Calculated properties

Formula	Symmetry	experimental value	Method	Vibrational entropy S_vib at T = 50 K [J/(mol K)]	Vibrational entropy S_vib at T = 100 K [J/(mol K)]	Vibrational entropy S_vib at T = 200 K [J/(mol K)]	Vibrational entropy S_vib at T = 298 K [J/(mol K)]	Vibrational entropy S_vib at T = 600 K [J/(mol K)]	Vibrational entropy S_vib at T = 1000 K [J/(mol K)]
CaFe3O(PO4)3	P21/m	-	r2SCAN+U	18	76	210	330	602	834
AgAsO4	C2/c	-	DFT-r2SCAN	13.2	37.2	83.4	122.4	208.8	280.8
Mg3Mn2O8	Cmce	-	r2SCAN+U	6	36	126	209	398	554
Pd2B	Pnnm	-	DFT-r2SCAN	9.0	29.1	61.2	84.9	132.3	169.2
alpha-SrCN2	-	-	DFT-r2SCAN	8.0	26.0	60.4	86.0	140.0	185.2
CaPtIn	Pnma	-	DFT-r2SCAN	18.3	50.1	94.8	123.3	174.9	212.7
Li6Pb2O7	P-1	-	DFT-r2SCAN	21	70	186	291	518	702
MgHgSe2	Cm	-	r2SCAN+rVV10	39.2	76.8	131.6	168.4	236.0	286.4
(H3O)CdCl3	Pnma	-	r2SCAN+rVV10	32.8	79.2	152.0	204.0	306.4	390.4
K3(SeO4)F	I4/mcm	-	DFT-r2SCAN	35.1	99.9	199.8	270.0	409.5	519.3
Ca3Mg2Cu2As4	P-3m1	-	DFT-r2SCAN	31	116	261	361	546	684
MgCd2ZnTe4	I-4	-	r2SCAN+rVV10	69.6	154.4	272.0	347.2	484.0	585.6
Zn3CoFe8O16	P-4m2	-	r2SCAN+U	20	101	314	507	930	1271
La4O4S3	Amm2	-	DFT-r2SCAN	26	89	209	300	478	616
antifluorite Li2S	Fm-3m	standard entropy = 63 J/(mol K) (cubic)	DFT-r2SCAN	1.5	10.2	36.0	58.8	106.2	143.1
ULMOF-2 (C14H8Li2O4)	-	-	r2SCAN+rVV10	28	76	174	269	526	790